crystal; space group; method; net magnetic moment [μB per formula unit]
Ag17 Pt9 Sb1; #160; r2SCAN meta-GGA; 0.00